Calculated properties

Within r2SCAN meta-GGA, La4O4Se3 (No. 38) is found to have an elastic modulus c44 of 46.6 GPa, an elastic modulus c55 of 8.3 GPa and an elastic modulus c66 of 47.2 GPa. Within r2SCAN meta-GGA, ScZrRuZn (P4mm) is found to have an elastic modulus c11 of 218 GPa, an elastic modulus c12 of 80.4 GPa, an elastic modulus c13 of 84.9 GPa, an elastic modulus c33 of 158 GPa, an elastic modulus c44 of 59.9 GPa and an elastic modulus c66 of 68.7 GPa. Within r2SCAN meta-GGA, MnPd5Sn (No. 123) is found to have a worst-axis ρ0λ of 13.3 ×10⁻¹⁶ Ω m² and a spin polarization of the current of 28 %. BaMg3In3 (Pmmn) was studied in r2SCAN meta-GGA, where its N_5d(EF) of Ba in states/(eV·Ba atom) equals 0.42, its N_5s(EF) of In in states/(eV·In atom) equals 0.039 and its N_5p(EF) of In in states/(eV·In atom) equals 0.54. A Cu interstitial defect next to C on the O site in baddeleyite-type hafnium oxide was studied in r2SCAN meta-GGA (remark: the host may rearrange around C_O–Cu_i(-3); a level of C_O–Cu_i may be missing), where its transition level ε(-/3-) measured from the VBM equals 4.62 eV. MgZn3Se4 (I-42m) was studied in r2SCAN meta-GGA, where its calculated band gap equals 2.17 eV. Electron transport in Hg2Ge2AsP3 (No. 5) was studied in r2SCAN + spin-orbit coupling (remark: The undoped crystal's own electrons and holes change the coefficient by 10 μV/K or more up to 10¹⁸ per cm³ at 600 K and up to 10¹⁸ at 900 K, and the second set's often at heavier doping and lower temperature too. Those values hang on the gap, and on giving electrons and holes the same relaxation time. r2SCAN usually makes a gap too narrow. HSE06 gives these bands a gap of 0.49 eV), where its largest ratio of power factor to scattering time at 300 K equals 0.51 ×10¹⁰ W/(m K² s), its largest ratio of power factor to scattering time at 600 K equals 1.7 ×10¹⁰ W/(m K² s) and its largest ratio of power factor to scattering time at 900 K equals 5.7 ×10¹⁰ W/(m K² s). Within r2SCAN meta-GGA, Tl2MgPu3O12 (No. 12) is found to have a ΔE to next VB (same spin) of 0.37 eV. Within r2SCAN meta-GGA, Zr4CoRh3 (No. 6) is found to have a worst-axis ρ0λ of 29.1 ×10⁻¹⁶ Ω m². Within r2SCAN meta-GGA, a dilute Mn solute in TaW (Pm-3m) (remark: it replaces W; with a chemical potential of -0.18 eV for the replaced atom) is found to have a dissolution energy from the elemental solute of 0.17 eV. Electron transport in Li4P4O8N4H4·4H2O (No. 2) was studied in HSE06 + spin-orbit coupling, where its thermopower at 900 K for a doping level of 1e+18 cm⁻³ equals -569 uV/K, its thermopower at 900 K for a doping level of 1e+19 cm⁻³ equals -372 uV/K and its thermopower at 900 K for a doping level of 1e+20 cm⁻³ equals -184 uV/K. Within r2SCAN+rVV10, TiMo2Te6 (No. 12) is found to have a layer exfoliation energy of 21.0 meV/Å^2, an E_exfoliation of 80 meV per atom, a N(EF) of the monolayer of 0.36 per eV per atom, a single-layer work function Φ of 4.87 eV and a layer thickness z_max − z_min from atomic coordinates of 3.97 angstrom. Within r2SCAN meta-GGA, Ir3PtGe6 (R3) is found to have an Ir–Ge nearest-neighbor distance of 2.42 angstrom and a Pt–Ge nearest-neighbor distance of 2.46 angstrom. The (011) surface of VNi2P3 (Pnma) (no spin) was studied in r2SCAN meta-GGA, where its workfunction equals 5.24 eV. BaCo6As2 (No. 123) (under biaxial strain of +2.4% in the (001) plane) was studied in DFT (PBEsol) (remark: doubtful), where its E_strain equals 3.257 meV per atom. Within DFT (PBEsol), NiAg2Cu4 (R3m) (at 5 GPa) is found to have a density of states within about 0.2 eV of the Fermi energy of 0.438 states/eV per atom and a highest spin moment of any atom of 0.000 Bohr magnetons. Within DFT (PBEsol), a (10-11) film of RuRh (about 9 Å thick ({20-21} on the underlying hexagonal axes), with Co for the outermost Rh) is found to have a ⟨dNN⟩ of 2.514 angstrom, a separation of the outermost nuclei along the surface normal of 8.273 angstrom and a substituent–host nearest-neighbor distance in the film of 2.468 angstrom. Within r2SCAN with HSE06's shift, a-Si-Na-Zn-O (cation ratio Si:Na:Zn = 80:15:5) (remark: a learned potential made the glass) is found to have a calculated Tauc-plot optical bandgap of 6.180 eV and a refractive index n at λ = 633 nm of 1.498. La4RuCu3 (No. 123) was studied in r2SCAN meta-GGA, where its imaginary part of the dielectric constant due to interband transitions at 3 eV equals 13 and its imaginary part of the dielectric constant due to interband transitions at 5 eV equals 8.0. NaMgInCl6 (P-31c) was studied in r2SCAN+rVV10, where its distance to the convex hull equals 0.0 meV per atom, its cohesive energy Ec equals 3.38 eV per atom and its density equals 2.88 g/cm³. An O vacancy defect in tilasite (CaMg(AsO4)F) (Wyck. 8f, x/a = 0.18, y/b = 0.44, z/c = 0.92) was studied in DD-RSH-CAM (remark: further charges may be stable), where its transition level ε(2+/0) measured from the VBM equals 4.66 eV and its transition level ε(2+/0) measured down from the CBM equals 4.17 eV. Within r2SCAN+rVV10, a-Se-Ge-As (23 at.% Ge and 17 at.% As, balance Se) (remark: a learned potential made the glass) is found to have a harmonic cV at 500 K of 0.318 kJ/(kg K) and a harmonic cV at 600 K of 0.320 kJ/(kg K). Nb2FePtSn2 (I-42d) was studied in r2SCAN meta-GGA (remark: signs depend on the cell's orientation), where its piezoelectric modulus d14 equals 21.7 pC/N and its piezoelectric modulus d36 equals 34.6 pC/N. Within HSE06 + spin-orbit coupling, Cu2InAlSe4 (No. 82) is found to have a Seebeck coefficient at zero doping and T = 900 K of -553 uV/K. Within HSE06 hybrid DFT, Cr2O2BrF (Pmm2) is found to have a calculated band gap of 3.25 eV. Within HSE12s, cubic perovskite BaMoO3 (No. 221) ([001] axis strained uniaxially by -0.5%) is found to have a calculated band gap of 0.00 eV. TiNbP2 (No. 164) was studied in r2SCAN meta-GGA, where its average interband ε₂ between 800 and 2500 nm equals 33. Mg2Zr5O12 (No. 2) was studied in r2SCAN+rVV10, where its V/N equals 11.6 Å3/atom. Within r2SCAN+rVV10, YCoB (No. 129) is found to have a principal EFG component Vzz at the B site of 0.72 ×10²¹ V/m², a B-site field-gradient asymmetry parameter of 0.00, an abs(CQ) for B of 0.705 MHz and a maximum boron nuclear quadrupole resonance (NQR) frequency of 0.353 MHz. Ba3Mg2Cu2P4 (No. 164) (evaluated at temperature T = 300 K) was studied in r2SCAN meta-GGA, where its size of cubic forces relative to harmonic forces in per cent for classical thermal motion equals 20, its 4ph percentage of the scattering rate of heat-carrying modes equals 8 and its coherence contribution to lattice thermal conductivity in percent equals 5. An Au vacancy defect in Y3Au3Sb4 (No. 220) (defect formation energy minimized over growth conditions) was studied in r2SCAN with HSE06 band edges, where its formation energy E_f of the defect with charge 0 for a Fermi level at the top of the valence band equals 1.09 eV and its formation energy E_f of the defect with charge -1 for a Fermi level at the top of the valence band equals 1.11 eV. TaV2W2Si10 (No. 139) was studied in rMS-RPBEl (remark: doubtful: it includes the strain energy of another functional's geometry), where its formation enthalpy equals -0.37 eV per atom.